Task: estimate the r2SCAN+rVV10 result for K2Ge2Se5 (C2/c).
Answer: ΔEf -0.8 eV/atom

Q: What does PBEsol give for gallium(III) nitride (-0.75% biaxial strain in the (0001) plane)?
A: The E_strain is 2.202 meV per atom.